Computed values

SnOF2 (space group #29) by r²SCAN+rVV10 shifted to the HSE06 gap => direct-transition absorption onset at α = 1 × 10⁴ cm⁻¹ 4.28 eV, calculated absorption onset energy minus bandgap 0.14 eV, direct-transition absorption onset at α = 10 × 10⁴ cm⁻¹ 4.93 eV, α at 589 nm (direct transitions only) 0.00 per μm, maximum theoretical PV efficiency for a 0.5-micrometer-thick absorber (direct absorption only) 0.0 %
Pd3Te2 (space group #63) by r²SCAN+rVV10 => formation energy -0.34 eV/atom
SrPb3Ti4O12 (space group Amm2) by optB88-vdW (remark: doubtful) => electron effective mass 0.77 m0
N in place of O at the interface of Au(001) on β-Ga2O3(100), 2.83×10¹⁴ per cm² by DFT-r2SCAN (remark: an idealized interface; this method failed its lab check on Si and Ge) => substitutional impurity energy on the O site in bulk β-Ga2O3, relative to the main interface site 1.47 eV, E_rel vs. main interface site, impurity substituting for oxygen in the sixth monolayer of β-Ga2O3 1.59 eV, ΔE for O substitution in atomic layer 5 of beta-Ga2O3 vs. the main interface site 1.29 eV, relative energy of the impurity substituting for O in the first β-Ga2O3 atomic layer, referenced to the main interface site 0.00 eV
NiTi9O15 (space group #2), neutral missing O atom (v_O), O-rich by DFT-r2SCAN => energy of formation 5.07 eV
HfTi2C3 (space group Immm) by DFT-r2SCAN => ħω_p (intraband, unscreened) 3.68 eV, lowest plasmon energy 16.58 eV, percentage of solar radiation absorbed by an opaque slab 50 %, VLT (10 nm film) 28 %, bandwidth of hyperbolic dispersion 0.00 eV, mean interband ε″ (800–2500 nm) 26
NaCa2ReN4 (space group #31) by DFT-HSE06 => calculated E_gap 3.85 eV
Hf2Ru6B (space group #225) by DFT-r2SCAN => V/N 14.2 Å3/atom
NbSn2PtS8 (space group #10) by r²SCAN+D3(BJ) => density of states N(E) averaged over approximately E_F ± 0.4 eV 0.274 states/eV per atom
inverse spinel Zn2SnO4 (space group #74), Zn vacancy hopping, ion charge: 2, path: the easiest by HSE06 on a learned potential's paths => activation energy for migration 0.20 eV
Ba2CdBr6 (space group P21/c) by r²SCAN+rVV10 => rms vibrational amplitude of Ba in the a direction at 298 K 0.159 Å, u_rms(Ba) along b at 298 K 0.129 Å, root-mean-square displacement of barium along the c axis at 298 K 0.144 Å, rms vibrational amplitude of Cd in the a direction at 298 K 0.156 Å, u_rms(Cd) along b at 298 K 0.144 Å, root-mean-square displacement of cadmium along the c axis at 298 K 0.147 Å
γ-GaSe, electrons as charge carriers by PBEsol on HSE06 bands (remark: The mobility isn't shown to be converged with the carriers' mesh of wavevectors; Its two meshes differ by a factor of 1.5 or more, so the mobility and what follows from it may be far off) => 300 K charge-carrier drift mobility parallel to the a-axis 490 cm² V⁻¹ s⁻¹, drift mobility μ_c along c at T = 300 K 570 cm² V⁻¹ s⁻¹
Ni3(PO4)(P2O7) (space group #14), gap: HSE06, wavelength: 365, period: 100, width: 30, height: 150 by Meep, on r²SCAN with the gap of HSE06 => WGP extinction ratio at 365 nm 2.0 dB, wire-grid polarizer transmittance at 365 nm 87 %
BaGeO3 (space group P212121), K on Ba's site by DD-RSH-CAM => E(+1/0) - E_VBM 1.94 eV, E_CBM - E(+1/0) 5.69 eV, E(0/-1) - E_VBM 2.56 eV, E_CBM - E(0/-1) 5.07 eV
ScNbP2 (space group #166) by DFT-HSE06 (remark: without LO-TO splitting) => highest Γ-point phonon frequency 380 cm-1
MgSiP2 (space group #33), Li-for-Mg substitution (Li_Mg) by r²SCAN with HSE06 band edges (remark: further charges may be stable) => zero-phonon line for electron capture in charge state 0 2.23 eV, E_rel (e⁻ capture at q = 0) 0.31 eV, ⟨ħω⟩ (e⁻ capture, initial q = 0) 39 meV, lower-bound Huang-Rhys factor for capture of an electron by the defect with charge 0 7.9, classical activation energy for non-radiative electron capture by a centre of charge 0 3.01 eV, photoluminescence peak energy for radiative recombination of a conduction-band electron with the defect in charge state 0 1.92 eV